Simulation summary

r²SCAN predicts that ZnCd3Hg2O6 in Cm (remark: doubtful: the cell and its end members may not have kept one structure) has an alloy formation enthalpy from the R-3m parent compounds Cd2HgO3 and Zn2HgO3 of 20.25 meV/atom.